DFT results

bilayer of HfSeS
functional: r2SCAN+rVV10
normal stiffness: 58.1 GPa/nm
shear stiffness Ks: 16.3 GPa/nm
van der Waals gap (nucleus to nucleus): 3.076 angstrom